Computed values

melt-quenched amorphous GePSeS (atomic ratio Ge:P:Se:S = 36:7:51:6) / r²SCAN+rVV10 (remark: a learned potential made the glass; its conductivities tend to be high) / Cahill-Pohl lower limit to the thermal conductivity at 300 K: 0.33 W/(m·K) / κ_min (Cahill-Pohl, high-T limit): 0.33 W/(m·K) / speed of sound (longitudinal): 2.58 km s⁻¹ / S-wave velocity: 1.45 km s⁻¹
Cd2ZnTe3 (Cc), H interstitial, growth conditions giving the lowest defect formation energy / r²SCAN+rVV10 with HSE06 band edges / E_form (EF at midgap): 2.04 eV
BaAlV2O8 (P-3m1) / DFT-r2SCAN / bare plasma frequency ωpl: 1.09 eV / Fermi-surface rms average of vF: 1.24 ×10⁵ m/s / ρ0λ product: 55.9 ×10⁻¹⁶ Ω m² / plasma frequency along the direction where it is lowest: 0.62 eV / maximum Drude plasma frequency: 1.26 eV / ρλ along the most favorable axis: 43.0 ×10⁻¹⁶ Ω m²
hexagonal MoS2(0001)/rhombohedral Te4O9(0001) / r²SCAN+rVV10 with HSE06 band edges / valence-band offset (MoS2 minus Te4O9): 1.88 eV / conduction-band offset (MoS2 minus Te4O9): -0.29 eV
Ti4NiAl11 (P4mm) / DFT-r2SCAN (remark: metallic, and in good metals electrons carry most of the heat) / B/G: 1.33 / longitudinal wave velocity: 7.99 km s⁻¹ / shear-wave speed cs: 4.90 km s⁻¹ / average acoustic velocity: 5.41 km s⁻¹ / T_Debye: 650 K / theoretical minimum κL: 1.6 W/(m·K)
ordered TiFeRhIn0.5Al0.5 (P-4m2) / DFT-r2SCAN / Ti 3d orbital occupancy per atom: 2.8 / centre of gravity of the occupied Ti 3d states with respect to the Fermi energy: -2.11 eV / Fe 3d orbital occupancy per atom: 6.8 / centre of gravity of the occupied Fe 3d states with respect to the Fermi energy: -2.27 eV / Rh 4d orbital occupancy per atom: 8.4 / centre of gravity of the occupied Rh 4d states with respect to the Fermi energy: -3.10 eV
Ti3FeIr2 (P4/mmm) / DFT-r2SCAN / net magnetization: 0.00 Bohr magnetons per atom
Li5TaO5 (C2/m), Ta on Li's site, site 4i at 0.29 0 0.15, in the growth that favours it most / r²SCAN with HSE06 band edges (remark: further charges may be stable) / formation energy at the VBM for charge state +4: -11.83 eV / formation energy at the VBM for charge state +3: -8.60 eV / formation energy at the VBM for charge state +2: -4.55 eV / formation energy at the VBM for charge state 0: 3.90 eV / formation energy at the VBM for charge state -1: 8.65 eV
Rb2MgUTe4 (P2/m) / r²SCAN+rVV10 / zz component of the Mg electric-field-gradient tensor in its principal axis system: 0.52 ×10²¹ V/m² / Mg quadrupolar asymmetry parameter ηQ: 0.43 / Mg NQCC (absolute value): 2.51 MHz / highest Mg NQR frequency: 0.729 MHz
WS2/PtTe2 vdW heterojunction / r²SCAN+rVV10 with HSE06 band edges (remark: this method failed a lab check: barrier for holes) / valence-band offset (PtTe2 minus WS2): 1.260 eV
AuAg3 (C2/m), neutral Ag vacancy (next to 8 Ag and 4 Au), 36-atom cell, Ag-rich / DFT-r2SCAN / energy of formation: 0.80 eV
antiferrodistortive SrTiO3, Rb at the Sr position / the study of a defect in HSE06 (with r²SCAN's lattice and size correction) / EC − ED (HSE06): 2.98 eV / EA − E_VBM of the defect (HSE06): 0.41 eV / deepest defect transition level measured from the nearer of the VBM and CBM (HSE06): 0.41 eV
CaGaP (Pnma) / DFT-r2SCAN / imaginary part of the dielectric constant due to interband transitions at 3 eV: 14 / imaginary part of the dielectric constant due to interband transitions at 5 eV: 9.8
AsSe (I4/mmm) / rev-vdW-DF2 / ρ: 5.47 g/cm3 / energy relative to competing phases: 107 meV per atom / electronic density of states at the Fermi level N(EF): 0.17 per eV per atom [experiment: AsSe (monoclinic, P21/c): density 4.811 g/cm³]
Pd6Si (Cmcm) / PBEsol+DMFT at 600 K with a fixed double counting, paramagnetic / DMFT spectral gap in the paramagnetic state: 0.0 eV / DMFT mass enhancement 1/Z: 1.06 / DMFT electronic specific heat coefficient per formula unit: 6.3 mJ/(mol K²) / max. local √⟨m_z²⟩ (DMFT): 0.69 μB / max. long-lived local moment mz (DMFT, PM phase): 0.03 μB
Li3AlTe3 (Cmcm) / a learned potential, on a structure that the potential relaxed and DFT didn't / mean atomic volume of the structure optimised with a machine-learned potential and not with DFT: 28.18 Å3/atom / energy of formation ΔEf from a machine-learned interatomic potential at the geometry optimized with that potential rather than DFT: -0.905 eV per atom / MLP-predicted formation energy with respect to competing phases for a structure relaxed by the MLP only, without DFT: 113 meV per atom